DFT results

At the DFT-PBEsol level, Mn2CoNi [P4/mmm] shows a magnetic moment of 8.72 μB per formula unit.
According to optB86b-vdW, SnSb2Te4 [R-3m] has a magnetic moment of 0.00 μB per formula unit.
According to DFT-r2SCAN, Cs3Au3As2 [R-3m] has a magnetic moment of 0.00 μB per formula unit.
At the r2SCAN+rVV10 level, ReCl2F2 [I4/mmm] shows a magnetic moment of 0.00 μB per formula unit.